First-principles data

- FePt2Ni [I4/mmm]: BLYP net magnetic moment per f.u. 4.54 Bohr magnetons
- NbMn [Cmmm]: PBEsol (remark: another spin order may be lower) total spin moment 0.55 μB per formula unit
- TaVCo2Sb2 [I-42d]: PBE magnetic moment 2.00 μB/formula unit
- Cs16Ag7Bi8InBr48 [I4/m]: HSEsol total spin moment 0.00 μB/formula unit
- LiPb2O2Cl [Cm]: r²SCAN+rVV10 magnetic moment 0.00 μB per formula unit
- PaMo6S8 [R-3]: r2SCAN (remark: the magnetic order is undecided) total spin moment 1.00 μB/formula unit
- L10 NiFe [P4/mmm]: WC magnetic moment per formula unit 3.14 μB
- Cu8CdZn15Al8S32 [I-4]: B3LYP total magnetic moment 0.00 μB/formula unit
- Mg4VO5 [I4/m]: N12-SX (remark: not the ground state) magnetic moment 3.0 μB per formula unit
- Cs2ZnSiTe4 [I-42m]: r2SCAN total magnetic moment 0.00 μB/formula unit
- CrFe2AlB4 [Pmmm]: PBEsol total spin moment 2.5 μB/formula unit
- MgGe3Te4 [R3m]: r²SCAN+rVV10 total spin moment per formula unit 0.00 μB
- BaMgSiS4 [P-42m]: r²SCAN+rVV10 total magnetic moment 0.00 μB per formula unit
- NbCu4 [P6_3/mmc]: r2SCAN magnetic moment 0.00 μB per formula unit
- Fe7Si4O16 [P2_1/c]: r²SCAN+U total magnetic moment 0.00 μB/formula unit
- Mg3Ni2O6 [I4/mmm]: HSE06 (remark: another spin order may be lower) total spin moment 2.00 μB per formula unit